DFT results

When Sc3NiSn2 (Pnma, orthorhombic) is calculated with r2SCAN meta-GGA, the energy above the hull (EAH) is 41 meV atom⁻¹, the cohesive energy per atom is 4.54 eV atom⁻¹, the N(EF) is 0.40 per eV per atom, the unrenormalized Sommerfeld coefficient γ0 is 5.70 mJ/(mol K²), the crystal density is 5.63 g/cc and the ΔHf (incl. SOC) is -0.661 eV atom⁻¹.
When Li2SbBr6 (Pnnm, orthorhombic) is calculated with r²SCAN+rVV10, the energy above the hull (EAH) is 17 meV atom⁻¹, the cohesive energy per atom is 2.71 eV atom⁻¹, the N(EF) is 0.19 per eV per atom, the unrenormalized Sommerfeld coefficient γ0 is 4.14 mJ/(mol K²), the crystal density is 4.21 g/cc and the ΔHf (incl. SOC) is -1.045 eV atom⁻¹.
When Cu4Au3Ga4 (P1, triclinic) is calculated with r2SCAN meta-GGA, the energy above the hull (EAH) is 110 meV atom⁻¹, the cohesive energy per atom is 3.43 eV atom⁻¹, the N(EF) is 0.27 per eV per atom, the unrenormalized Sommerfeld coefficient γ0 is 7.0 mJ/(mol K²), the crystal density is 11.32 g/cc and the ΔHf (incl. SOC) is -0.058 eV atom⁻¹.
When Ti4Nb2Mo (P-1, triclinic) is calculated with r2SCAN meta-GGA, the energy above the hull (EAH) is 44 meV atom⁻¹, the cohesive energy per atom is 5.32 eV atom⁻¹, the N(EF) is 1.17 per eV per atom, the unrenormalized Sommerfeld coefficient γ0 is 19.39 mJ/(mol K²) and the crystal density is 6.57 g/cc.
We ran r2SCAN meta-GGA on ordered Hf0.5Ti2.5Ru2 (P4/mmm, tetragonal) and found that its energy above the hull (EAH) is 37 meV atom⁻¹, its cohesive energy per atom is 6.15 eV atom⁻¹, its N(EF) is 0.45 per eV per atom, its unrenormalized Sommerfeld coefficient γ0 is 5.35 mJ/(mol K²), its crystal density is 8.88 g/cc and its ΔHf (incl. SOC) is -0.653 eV atom⁻¹.
When BaAu2Ga6 (P4/mmm, tetragonal) is calculated with r2SCAN meta-GGA, the energy above the hull (EAH) is 117 meV atom⁻¹, the cohesive energy per atom is 3.18 eV atom⁻¹, the N(EF) is 0.30 per eV per atom, the unrenormalized Sommerfeld coefficient γ0 is 6.30 mJ/(mol K²), the crystal density is 8.43 g/cc and the ΔHf (incl. SOC) is -0.310 eV atom⁻¹.
We ran r2SCAN meta-GGA on TiTaO4 (Cmmm, orthorhombic) and found that its energy above the hull (EAH) is 30 meV atom⁻¹, its cohesive energy per atom is 7.12 eV atom⁻¹, its N(EF) is 0.36 per eV per atom, its unrenormalized Sommerfeld coefficient γ0 is 5.16 mJ/(mol K²), its crystal density is 7.22 g/cc and its ΔHf (incl. SOC) is -3.117 eV atom⁻¹.
We ran r2SCAN meta-GGA on Y2IrSn4 (Amm2, orthorhombic) and found that its energy above the hull (EAH) is 103 meV atom⁻¹, its cohesive energy per atom is 4.64 eV atom⁻¹, its N(EF) is 0.45 per eV per atom, its unrenormalized Sommerfeld coefficient γ0 is 7.49 mJ/(mol K²), its crystal density is 8.06 g/cc and its ΔHf (incl. SOC) is -0.580 eV atom⁻¹.
When GdYPI2 (P3m1, trigonal) is calculated with r²SCAN+rVV10, the energy above the hull (EAH) is 0.0 meV atom⁻¹, the cohesive energy per atom is 4.77 eV atom⁻¹, the N(EF) is 0.26 per eV per atom, the unrenormalized Sommerfeld coefficient γ0 is 3.05 mJ/(mol K²), the crystal density is 5.71 g/cc and the ΔHf (incl. SOC) is -1.742 eV atom⁻¹.
When Sc3Cu2 (P4/mmm, tetragonal) is calculated with r2SCAN meta-GGA, the energy above the hull (EAH) is 33 meV atom⁻¹, the cohesive energy per atom is 4.17 eV atom⁻¹, the N(EF) is 0.69 per eV per atom, the unrenormalized Sommerfeld coefficient γ0 is 8.15 mJ/(mol K²) and the crystal density is 4.67 g/cc.
When ScRhAu (P63/mmc, hexagonal) is calculated with r2SCAN meta-GGA, the energy above the hull (EAH) is 90 meV atom⁻¹, the cohesive energy per atom is 5.05 eV atom⁻¹, the N(EF) is 0.49 per eV per atom, the unrenormalized Sommerfeld coefficient γ0 is 3.48 mJ/(mol K²), the crystal density is 11.42 g/cc and the ΔHf (incl. SOC) is -0.761 eV atom⁻¹.
We ran r²SCAN+rVV10 on kagome potassium vanadium antimonide (KV3Sb5) and found that its energy above the hull (EAH) is 25 meV atom⁻¹, its cohesive energy per atom is 3.60 eV atom⁻¹, its N(EF) is 0.32 per eV per atom, its unrenormalized Sommerfeld coefficient γ0 is 6.84 mJ/(mol K²), its crystal density is 5.73 g/cc and its ΔHf (incl. SOC) is -0.299 eV atom⁻¹.
When Mg2Zn3Ga4 (Fmmm, orthorhombic) is calculated with r2SCAN meta-GGA, the energy above the hull (EAH) is 83 meV atom⁻¹, the cohesive energy per atom is 2.16 eV atom⁻¹, the N(EF) is 0.31 per eV per atom, the unrenormalized Sommerfeld coefficient γ0 is 6.48 mJ/(mol K²) and the crystal density is 5.66 g/cc.
We ran r2SCAN meta-GGA on LaMgCuSn2 (I-4m2, tetragonal) and found that its energy above the hull (EAH) is 83 meV atom⁻¹, its cohesive energy per atom is 3.67 eV atom⁻¹, its N(EF) is 0.55 per eV per atom, its unrenormalized Sommerfeld coefficient γ0 is 6.50 mJ/(mol K²), its crystal density is 6.40 g/cc and its ΔHf (incl. SOC) is -0.460 eV atom⁻¹.
When K3Fe2Br8 (P-1, triclinic) is calculated with r²SCAN+U+rVV10, the energy above the hull (EAH) is 55 meV atom⁻¹, the N(EF) is 0.65 per eV per atom, the unrenormalized Sommerfeld coefficient γ0 is 19.9 mJ/(mol K²) and the crystal density is 3.36 g/cc.
We ran r2SCAN meta-GGA on Ba3In2Ge2 (Immm, orthorhombic) and found that its energy above the hull (EAH) is 32 meV atom⁻¹, its cohesive energy per atom is 3.33 eV atom⁻¹, its N(EF) is 0.36 per eV per atom, its unrenormalized Sommerfeld coefficient γ0 is 6.02 mJ/(mol K²) and its crystal density is 5.39 g/cc.
We ran r2SCAN meta-GGA on VNiPt4 (Cmmm, orthorhombic) and found that its energy above the hull (EAH) is 0.0 meV atom⁻¹, its cohesive energy per atom is 5.74 eV atom⁻¹, its N(EF) is 0.90 per eV per atom, its unrenormalized Sommerfeld coefficient γ0 is 12.66 mJ/(mol K²), its crystal density is 17.46 g/cc and its ΔHf (incl. SOC) is -0.387 eV atom⁻¹.
When Hf3Si (I4/mmm, tetragonal) is calculated with r2SCAN meta-GGA, the energy above the hull (EAH) is 323 meV atom⁻¹, the cohesive energy per atom is 6.21 eV atom⁻¹, the N(EF) is 0.51 per eV per atom, the unrenormalized Sommerfeld coefficient γ0 is 4.84 mJ/(mol K²), the crystal density is 11.95 g/cc and the ΔHf (incl. SOC) is -0.269 eV atom⁻¹.
We ran r2SCAN meta-GGA on ZrMnIr2 (P4/mmm) and found that its energy above the hull (EAH) is 0.0 meV atom⁻¹, its cohesive energy per atom is 6.57 eV atom⁻¹, its N(EF) is 0.29 per eV per atom, its unrenormalized Sommerfeld coefficient γ0 is 2.76 mJ/(mol K²), its crystal density is 13.94 g/cc and its ΔHf (incl. SOC) is -0.763 eV atom⁻¹.
We ran r2SCAN meta-GGA on La2Pd3Sn5 (Ibam, orthorhombic) and found that its energy above the hull (EAH) is 0.0 meV atom⁻¹, its cohesive energy per atom is 4.44 eV atom⁻¹, its N(EF) is 0.33 per eV per atom, its unrenormalized Sommerfeld coefficient γ0 is 7.8 mJ/(mol K²), its crystal density is 8.38 g/cc and its ΔHf (incl. SOC) is -0.792 eV atom⁻¹.
When Rb3NaCa2F9 (P-3m1, trigonal) is calculated with r2SCAN meta-GGA, the energy above the hull (EAH) is 59 meV atom⁻¹, the cohesive energy per atom is 4.25 eV atom⁻¹, the N(EF) is 0.84 per eV per atom, the unrenormalized Sommerfeld coefficient γ0 is 29.6 mJ/(mol K²) and the crystal density is 3.36 g/cc.
We ran r²SCAN+U on YAm3Ti4O12 (P1, triclinic) and found that its energy above the hull (EAH) is 16 meV atom⁻¹, its N(EF) is 0.07 per eV per atom, its unrenormalized Sommerfeld coefficient γ0 is 3.0 mJ/(mol K²), its crystal density is 8.39 g/cc and its ΔHf (incl. SOC) is -3.392 eV atom⁻¹.
When Hf2CoGe (Amm2, orthorhombic) is calculated with r2SCAN meta-GGA, the energy above the hull (EAH) is 46 meV atom⁻¹, the cohesive energy per atom is 5.90 eV atom⁻¹, the N(EF) is 0.51 per eV per atom, the unrenormalized Sommerfeld coefficient γ0 is 4.76 mJ/(mol K²), the crystal density is 11.74 g/cc and the ΔHf (incl. SOC) is -0.569 eV atom⁻¹.
When Cs2CoCrSe4 (Fddd) is calculated with r²SCAN+rVV10, the energy above the hull (EAH) is 29 meV atom⁻¹, the cohesive energy per atom is 3.56 eV atom⁻¹, the N(EF) is 0.26 per eV per atom, the unrenormalized Sommerfeld coefficient γ0 is 4.96 mJ/(mol K²) and the crystal density is 4.51 g/cc.
When ScCo2GeC (Cmcm, orthorhombic) is calculated with r2SCAN meta-GGA, the energy above the hull (EAH) is 20 meV atom⁻¹, the cohesive energy per atom is 5.39 eV atom⁻¹, the N(EF) is 0.32 per eV per atom, the unrenormalized Sommerfeld coefficient γ0 is 3.80 mJ/(mol K²) and the crystal density is 6.59 g/cc.
We ran r2SCAN meta-GGA on YPd2Ga2 (I4/mmm, tetragonal) and found that its energy above the hull (EAH) is 97 meV atom⁻¹, its cohesive energy per atom is 4.36 eV atom⁻¹, its N(EF) is 0.56 per eV per atom, its unrenormalized Sommerfeld coefficient γ0 is 6.65 mJ/(mol K²) and its crystal density is 7.88 g/cc.
When MgPtNbO6 (P42nm, tetragonal) is calculated with r2SCAN meta-GGA, the energy above the hull (EAH) is 88 meV atom⁻¹, the cohesive energy per atom is 5.39 eV atom⁻¹, the N(EF) is 0.27 per eV per atom, the unrenormalized Sommerfeld coefficient γ0 is 5.85 mJ/(mol K²), the crystal density is 6.74 g/cc and the ΔHf (incl. SOC) is -1.974 eV atom⁻¹.
We ran r2SCAN meta-GGA on CrMn2 (P63/mmc, hexagonal) and found that its energy above the hull (EAH) is 193 meV atom⁻¹, its cohesive energy per atom is 3.12 eV atom⁻¹, its N(EF) is 0.59 per eV per atom, its unrenormalized Sommerfeld coefficient γ0 is 4.14 mJ/(mol K²) and its crystal density is 6.20 g/cc.
When CaLaY2Fe (P4/mmm) is calculated with r2SCAN meta-GGA, the energy above the hull (EAH) is 180 meV atom⁻¹, the cohesive energy per atom is 3.61 eV atom⁻¹, the N(EF) is 0.73 per eV per atom, the unrenormalized Sommerfeld coefficient γ0 is 8.55 mJ/(mol K²) and the crystal density is 4.19 g/cc.
We ran r2SCAN meta-GGA on Mn3CoRu2As3 (Amm2, orthorhombic) and found that its energy above the hull (EAH) is 30 meV atom⁻¹, its cohesive energy per atom is 4.30 eV atom⁻¹, its N(EF) is 0.38 per eV per atom, its unrenormalized Sommerfeld coefficient γ0 is 8.10 mJ/(mol K²) and its crystal density is 8.46 g/cc.
We ran r²SCAN+rVV10 on BaMg6Bi4 (I4/mmm) and found that its energy above the hull (EAH) is 117 meV atom⁻¹, its cohesive energy per atom is 2.50 eV atom⁻¹, its N(EF) is 0.44 per eV per atom, its unrenormalized Sommerfeld coefficient γ0 is 11.3 mJ/(mol K²), its crystal density is 5.65 g/cc and its ΔHf (incl. SOC) is -0.357 eV atom⁻¹.
When Ca4PtIn (C2/c) is calculated with r2SCAN meta-GGA, the energy above the hull (EAH) is 57 meV atom⁻¹, the cohesive energy per atom is 3.34 eV atom⁻¹, the N(EF) is 0.62 per eV per atom, the unrenormalized Sommerfeld coefficient γ0 is 8.82 mJ/(mol K²), the crystal density is 4.34 g/cc and the ΔHf (incl. SOC) is -0.595 eV atom⁻¹.